formula  space group  functional  result
Bi₂PtIn₂  C2/c  DFT (PBE)  cell volume (Z = 4) 528.2 Å³; volume per atom 26.41 Å³
Cu₃SbTe₃S  R3m  DFT (r2SCAN)  unit-cell volume (hexagonal axes) 616.5 Å³; number of atoms in the cell 24